bismuth gallium oxide (Bi3Ga5O12) (Pm, #6) was studied in HSE06 hybrid DFT, where its calculated band gap equals 3.21 eV.